Calculated properties

Calculations on TlAu(IO$_3$)$_4$ [C2] with DFT-r2SCAN yield a V$_{zz}$ at the Tl nucleus of 6.11 ×10²¹ V/m² and an EFG asymmetry parameter η at the Tl site of 0.48.
Calculations on Sr$_2$Ca$_3$Ag$_2$ [C2/m] with DFT-r2SCAN yield a V$_{zz}$ at the Sr nucleus of 2.36 ×10²¹ V/m², an EFG asymmetry parameter η at the Sr site of 0.85, a magnitude of C$_Q$(Sr) of 17.4 MHz, a highest-frequency Sr NQR line of 2.72 MHz, a V$_{zz}$ at the Ag nucleus of 3.35 ×10²¹ V/m² and an EFG asymmetry parameter η at the Ag site of 0.29.
Calculations on CdZnO$_2$ [Cmc2$_1$] with DFT-r2SCAN yield a V$_{zz}$ at the Cd nucleus of 5.12 ×10²¹ V/m², an EFG asymmetry parameter η at the Cd site of 0.35, a V$_{zz}$ at the Zn nucleus of -2.18 ×10²¹ V/m², an EFG asymmetry parameter η at the Zn site of 0.41, a magnitude of C$_Q$(Zn) of 6.44 MHz and a highest-frequency Zn NQR line of 1.87 MHz.
Calculations on Cs$_3$Th$_2$PuSe$_6$ [C2/m] with r2SCAN+rVV10 yield a V$_{zz}$ at the Th nucleus of 6.84 ×10²¹ V/m², an EFG asymmetry parameter η at the Th site of 0.01, a magnitude of C$_Q$(Th) of 515 MHz and a highest-frequency Th NQR line of 154 MHz.
Calculations on CrMn$_2$AlC [P4/mmm] with DFT-r2SCAN yield a V$_{zz}$ at the C nucleus of -1.16 ×10²¹ V/m² and an EFG asymmetry parameter η at the C site of 0.51.
With r2SCAN+rVV10, we obtain for Cs$_2$AgHCl$_6$ [P4$_2$/mnm] a V$_{zz}$ at the H nucleus of 0.37 ×10²¹ V/m², an EFG asymmetry parameter η at the H site of 0.06, a magnitude of C$_Q$(H) of 0.026 MHz and a highest-frequency H NQR line of 0.020 MHz.
Calculations on KAg$_2$RuBr$_8$ [P$\bar{1}$] with r2SCAN+rVV10 yield a V$_{zz}$ at the Ru nucleus of 16.0 ×10²¹ V/m², an EFG asymmetry parameter η at the Ru site of 0.48, a magnitude of C$_Q$(Ru) of 178 MHz and a highest-frequency Ru NQR line of 51.4 MHz.
Calculations on Cs$_3$Pb$_2$I$_5$Br$_2$ [I4/mmm] with r2SCAN+rVV10 yield a V$_{zz}$ at the Pb nucleus of -4.00 ×10²¹ V/m², an EFG asymmetry parameter η at the Pb site of 0.00, a V$_{zz}$ at the Br nucleus of 13.6 ×10²¹ V/m², an EFG asymmetry parameter η at the Br site of 0.00, a magnitude of C$_Q$(Br) of 102 MHz and a highest-frequency Br NQR line of 50.8 MHz.
With DFT-r2SCAN, we obtain for AgRhF$_4$ [C2/c] a V$_{zz}$ at the Ag nucleus of -7.22 ×10²¹ V/m², an EFG asymmetry parameter η at the Ag site of 0.99, a V$_{zz}$ at the Rh nucleus of 5.04 ×10²¹ V/m² and an EFG asymmetry parameter η at the Rh site of 0.55.
Calculations on LaPdSi$_3$ [P2/m] with DFT-r2SCAN yield a V$_{zz}$ at the La nucleus of 2.32 ×10²¹ V/m², an EFG asymmetry parameter η at the La site of 0.98, a magnitude of C$_Q$(La) of 11.6 MHz, a highest-frequency La NQR line of 2.22 MHz, a V$_{zz}$ at the Pd nucleus of -4.84 ×10²¹ V/m² and an EFG asymmetry parameter η at the Pd site of 0.29.
Calculations on Y$_4$RuSn [C2/c] with DFT-r2SCAN yield a V$_{zz}$ at the Ru nucleus of -12.1 ×10²¹ V/m², an EFG asymmetry parameter η at the Ru site of 0.25, a magnitude of C$_Q$(Ru) of 135 MHz, a highest-frequency Ru NQR line of 40.0 MHz, a V$_{zz}$ at the Sn nucleus of 14.2 ×10²¹ V/m² and an EFG asymmetry parameter η at the Sn site of 0.07.
Calculations on Zr$_2$Ti$_3$Si$_4$ [P2$_1$/c] with DFT-r2SCAN yield a V$_{zz}$ at the Zr nucleus of -2.39 ×10²¹ V/m², an EFG asymmetry parameter η at the Zr site of 0.60, a magnitude of C$_Q$(Zr) of 10.2 MHz and a highest-frequency Zr NQR line of 2.87 MHz.